{"compound": "Ba1 Bi2 F8", "space_group": "C2/m", "system": "(001) facet, terminated by a half-occupied layer of BaF2 over F", "method": "r²SCAN", "γ_surf [J/m²]": 0.43}
{"compound": "beta-trisilicon tetranitride", "system": "Hf_Si–O_i pair", "method": "r²SCAN", "metastable (0/−) defect level above the top of the valence band [eV]": 1.81, "metastable (−/2−) defect level above the top of the valence band [eV]": 1.44}